DFT results

With DFT (r2SCAN), we obtain for Al3PAsSb (space group Cm) (at 1.5 GPa) a minimum optical phonon frequency ω_min at the Γ point (imaginary modes negative) of 82.41 1/cm, an average lattice thermal conductivity at 300 K of 38.47 W m⁻¹ K⁻¹ and a direction-averaged lattice contribution to the thermal conductivity at 300 K with every element isotopically pure of 39.06 W m⁻¹ K⁻¹.
Calculations on SiSTe (space group R-3m) (+1.5% biaxial strain in the (0001) plane) with rVV10 yield a minimum optical phonon frequency ω_min at the Γ point (imaginary modes negative) of 24.66 1/cm.
Calculations on trigonal Hf3S3SeTe2 (space group P31m) (applied [11-20]–[0001] shear of +1.12%) with rVV10 yield a minimum optical phonon frequency ω_min at the Γ point (imaginary modes negative) of 57.19 1/cm.
Calculations on Ti2AgAl3 (space group Cmmm) with PET-OMat-S (machine-learned potential) yield a minimum optical phonon frequency ω_min at the Γ point (imaginary modes negative) of 99.75 1/cm.